According to r2SCAN+rVV10, Ag₂CuRhCl₆ (space group P1) has a formation energy of -0.76 eV/atom. At the PET-MAD-S 1.6 (machine-learned potential) level, K₂TeI₄ (space group I4/mmm) shows a formation energy of -1.17 eV/atom. According to r2SCAN+rVV10, Sb₈Te₉ (space group R3̄m) has a formation energy of -0.12 eV/atom. According to r2SCAN meta-GGA, Rb₂BiOF₅ (space group I4mm) has a formation energy of -2.32 eV/atom. At the DFT (PBEsol) level, Ca₅BiPO₂ (space group Cm) shows a formation energy of -1.83 eV/atom. At the r2SCAN+rVV10 level, TlInGaBr₃ (space group P2₁/m) shows a formation energy of -0.72 eV/atom. At the r2SCAN meta-GGA level, Hf₂In (space group I4/mmm) shows a formation energy of -0.22 eV/atom. According to DFT-LDA, ScSbS₃ (space group R3c) has a formation energy of -1.17 eV/atom. According to rev-vdW-DF2, SrWON2 (space group P31) has a formation energy of -1.59 eV/atom. At the MACE-MPA-0 (machine-learned potential) level, LiHfRhSn (space group F4̄3m) shows a formation energy of -0.73 eV/atom. At the r2SCAN+U level, SrFe2O4 (space group P21/c) shows a formation energy of -2.16 eV/atom. At the r2SCAN meta-GGA level, Cr₅Rh₆Si (space group Immm) shows a formation energy of -0.32 eV/atom. According to DFT-LDA, Sc₅Rh₄Cu (space group P4/mmm) (remark: doubtful: it includes the strain energy of another functional's geometry) has a formation energy of -0.89 eV/atom. According to LAK, LaCoAl (space group C2/m) (remark: doubtful: it includes the strain energy of another functional's geometry) has a formation energy of -0.19 eV/atom. At the r2SCAN+rVV10 level, Mg₅SiP₂ (space group C2/c) shows a formation energy of -0.55 eV/atom. According to HSEsol, SrSn3S4 (space group Pm) has a formation energy of -0.92 eV/atom.